[PBEsol+DMFT at 600 K with a fixed double counting, paramagnetic] tetragonal ZrNbGa in #139: energy gap from paramagnetic DMFT = 0.0 eV, DMFT mass enhancement = 1.05, DMFT-calculated electronic heat capacity coefficient per f.u. = 7.0 mJ/(mol K²), largest single-axis instantaneous local moment from dynamical mean-field theory = 1.73 μ_B, largest long-lived local moment along one axis in paramagnetic DMFT = 0.12 μ_B
[PBEsol+DMFT at 600 K with a fixed double counting, paramagnetic] orthorhombic MnFe3B2 in #42, double counting: fixed, bands: pbesol, kelvin: 600: energy gap from paramagnetic DMFT = 0.0 eV, DMFT mass enhancement = 2.61, DMFT-calculated electronic heat capacity coefficient per f.u. = 88.8 mJ/(mol K²), local magnetic moment at long times in dynamical mean-field theory = 1.56 μ_B, equal-time local moment from DMFT = 2.46 μ_B
[PBEsol+DMFT at 600 K with a fixed double counting, paramagnetic] rhombohedral TiMoC2 in #166: energy gap from paramagnetic DMFT = 0.0 eV, DMFT mass enhancement = 1.09, DMFT-calculated electronic heat capacity coefficient per f.u. = 3.4 mJ/(mol K²), equal-time local moment from DMFT = 1.73 μ_B, local magnetic moment at long times in dynamical mean-field theory = 0.09 μ_B
[r²SCAN+DMFT at 600 K with a fixed double counting, paramagnetic] cubic Co3Al3Si4 in #229: energy gap from paramagnetic DMFT = 0.0 eV, DMFT mass enhancement = 1.09, largest long-lived local moment along one axis in paramagnetic DMFT = 0.00 μ_B
[r²SCAN+DMFT at 600 K with a fixed double counting, paramagnetic] hexagonal NbVB4 in #191: energy gap from paramagnetic DMFT = 0.0 eV, DMFT mass enhancement = 1.17, DMFT-calculated electronic heat capacity coefficient per f.u. = 6.1 mJ/(mol K²), largest single-axis instantaneous local moment from dynamical mean-field theory = 1.77 μ_B, largest long-lived local moment along one axis in paramagnetic DMFT = 0.17 μ_B
[PBEsol+DMFT at 600 K, paramagnetic] monoclinic Li2Ti3VN6 in #6, double counting: following, bands: pbesol, kelvin: 600: energy gap from paramagnetic DMFT = 0.0 eV, DMFT mass enhancement = 1.23, DMFT-calculated electronic heat capacity coefficient per f.u. = 3.4 mJ/(mol K²), largest long-lived local moment along one axis in paramagnetic DMFT = 0.19 μ_B, largest single-axis instantaneous local moment from dynamical mean-field theory = 1.62 μ_B
[PBEsol+DMFT at 600 K with a fixed double counting, paramagnetic] tetragonal Co9Ge4B2 in #121: energy gap from paramagnetic DMFT = 0.0 eV, DMFT mass enhancement = 1.52, DMFT-calculated electronic heat capacity coefficient per f.u. = 56.6 mJ/(mol K²), largest single-axis instantaneous local moment from dynamical mean-field theory = 1.42 μ_B, largest long-lived local moment along one axis in paramagnetic DMFT = 0.27 μ_B
[r²SCAN+DMFT at 600 K with a fixed double counting, paramagnetic] tetragonal VPd2Au in #139, double counting: fixed, bands: r2scan, kelvin: 600: energy gap from paramagnetic DMFT = 0.0 eV, largest long-lived local moment along one axis in paramagnetic DMFT = 1.28 μ_B, largest single-axis instantaneous local moment from dynamical mean-field theory = 2.26 μ_B
[PBEsol+DMFT at 600 K with a fixed double counting, paramagnetic] rhombohedral WMoFe2 in #160, double counting: fixed, bands: pbesol, kelvin: 600: energy gap from paramagnetic DMFT = 0.0 eV, DMFT mass enhancement = 1.83, DMFT-calculated electronic heat capacity coefficient per f.u. = 28.3 mJ/(mol K²), largest long-lived local moment along one axis in paramagnetic DMFT = 0.96 μ_B, largest single-axis instantaneous local moment from dynamical mean-field theory = 2.05 μ_B
[r²SCAN+DMFT at 600 K with J = 0.68 eV and a fixed double counting, paramagnetic] tetragonal Sm2MnCo3Si4 in #115, j: 0.68, double counting: fixed, bands: r2scan, kelvin: 600 (remark: 4f levels left out; 4f moments left out): energy gap from paramagnetic DMFT = 0.0 eV, largest long-lived local moment along one axis in paramagnetic DMFT = 1.54 μ_B, largest single-axis instantaneous local moment from dynamical mean-field theory = 2.36 μ_B
[r²SCAN+DMFT at 600 K with a fixed double counting, paramagnetic] tetragonal VRh2Pt in #123, double counting: fixed, bands: r2scan, kelvin: 600: energy gap from paramagnetic DMFT = 0.0 eV, DMFT mass enhancement = 1.20, DMFT-calculated electronic heat capacity coefficient per f.u. = 9.5 mJ/(mol K²), largest long-lived local moment along one axis in paramagnetic DMFT = 0.30 μ_B, largest single-axis instantaneous local moment from dynamical mean-field theory = 1.84 μ_B
[r²SCAN+DMFT at 600 K with a fixed double counting, paramagnetic] monoclinic Cs2NbVS5 in #8, double counting: fixed, bands: r2scan, kelvin: 600: energy gap from paramagnetic DMFT = 0.0 eV, largest long-lived local moment along one axis in paramagnetic DMFT = 1.46 μ_B, largest single-axis instantaneous local moment from dynamical mean-field theory = 2.11 μ_B
[r²SCAN+DMFT at 600 K with a fixed double counting, paramagnetic] tetragonal CoPd4Zn3 in #139, double counting: fixed, bands: r2scan, kelvin: 600: energy gap from paramagnetic DMFT = 0.0 eV, largest single-axis instantaneous local moment from dynamical mean-field theory = 1.95 μ_B
[r²SCAN+DMFT at 300 K with a fixed double counting, paramagnetic] cubic Fe13Ga3 in #221, double counting: fixed, bands: r2scan, kelvin: 300: energy gap from paramagnetic DMFT = 0.0 eV, largest long-lived local moment along one axis in paramagnetic DMFT = 2.41 μ_B, largest single-axis instantaneous local moment from dynamical mean-field theory = 2.66 μ_B
[PBEsol+DMFT at 600 K with a fixed double counting, paramagnetic] Co2Pd4P in P4/mmm, double counting: fixed, bands: pbesol, kelvin: 600: energy gap from paramagnetic DMFT = 0.0 eV, largest long-lived local moment along one axis in paramagnetic DMFT = 1.89 μ_B, largest single-axis instantaneous local moment from dynamical mean-field theory = 2.00 μ_B
[PBEsol+DMFT at 600 K with J = 0.45 eV and a fixed double counting, paramagnetic] tetragonal TiVNi4Zn2Sb4 in #111, j: 0.45, double counting: fixed, bands: pbesol, kelvin: 600: energy gap from paramagnetic DMFT = 0.0 eV, DMFT mass enhancement = 1.50, DMFT-calculated electronic heat capacity coefficient per f.u. = 36.4 mJ/(mol K²), largest long-lived local moment along one axis in paramagnetic DMFT = 0.90 μ_B, largest single-axis instantaneous local moment from dynamical mean-field theory = 2.00 μ_B
[PBEsol+DMFT at 600 K with U = 4.9 eV and a fixed double counting, paramagnetic] tetragonal Sr4Ti3VN8 in #99, u: 4.9, double counting: fixed, bands: pbesol, kelvin: 600: energy gap from paramagnetic DMFT = 0.0 eV, DMFT mass enhancement = 2.13, DMFT-calculated electronic heat capacity coefficient per f.u. = 11.3 mJ/(mol K²), largest long-lived local moment along one axis in paramagnetic DMFT = 0.62 μ_B, largest single-axis instantaneous local moment from dynamical mean-field theory = 1.68 μ_B
[PBEsol+DMFT at 600 K with a fixed double counting, paramagnetic] tetragonal TiNbVSn in #129, double counting: fixed, bands: pbesol, kelvin: 600: energy gap from paramagnetic DMFT = 0.0 eV, DMFT mass enhancement = 1.40, DMFT-calculated electronic heat capacity coefficient per f.u. = 6.8 mJ/(mol K²), largest long-lived local moment along one axis in paramagnetic DMFT = 0.50 μ_B, largest single-axis instantaneous local moment from dynamical mean-field theory = 2.04 μ_B
[r²SCAN+DMFT at 600 K with a fixed double counting, paramagnetic] Fe11Co2Pd3 in Pm-3m, double counting: fixed, bands: r2scan, kelvin: 600: energy gap from paramagnetic DMFT = 0.0 eV, largest long-lived local moment along one axis in paramagnetic DMFT = 2.46 μ_B, largest single-axis instantaneous local moment from dynamical mean-field theory = 2.71 μ_B
[PBEsol+DMFT at 600 K, paramagnetic] monoclinic Ti3ON in #12, double counting: following, bands: pbesol, kelvin: 600: energy gap from paramagnetic DMFT = 0.0 eV, DMFT mass enhancement = 1.23, DMFT-calculated electronic heat capacity coefficient per f.u. = 9.7 mJ/(mol K²), local magnetic moment at long times in dynamical mean-field theory = 0.14 μ_B, equal-time local moment from DMFT = 1.554 μ_B
[r²SCAN+DMFT at 600 K with a fixed double counting, paramagnetic] tetragonal Ti4MnAl3 in #123, double counting: fixed, bands: r2scan, kelvin: 600: energy gap from paramagnetic DMFT = 0.0 eV, largest long-lived local moment along one axis in paramagnetic DMFT = 1.41 μ_B, largest single-axis instantaneous local moment from dynamical mean-field theory = 2.36 μ_B
[PBEsol+DMFT at 600 K, paramagnetic] tetragonal LaTiN2 in #129, double counting: following, kelvin: 600: energy gap from paramagnetic DMFT = 0.0 eV, DMFT mass enhancement = 1.00, DMFT-calculated electronic heat capacity coefficient per f.u. = 2.8 mJ/(mol K²), largest long-lived local moment along one axis in paramagnetic DMFT = 0.10 μ_B, largest single-axis instantaneous local moment from dynamical mean-field theory = 1.35 μ_B
[r²SCAN+DMFT at 600 K with a fixed double counting, paramagnetic] hexagonal MoMnIr6 in #187, double counting: fixed, bands: r2scan, kelvin: 600: energy gap from paramagnetic DMFT = 0.0 eV, equal-time local moment from DMFT = 2.81 μ_B
[r²SCAN+DMFT at 600 K with a fixed double counting, paramagnetic] tetragonal NbMn2 in #139, double counting: fixed, bands: r2scan, kelvin: 600: energy gap from paramagnetic DMFT = 0.0 eV, largest single-axis instantaneous local moment from dynamical mean-field theory = 2.59 μ_B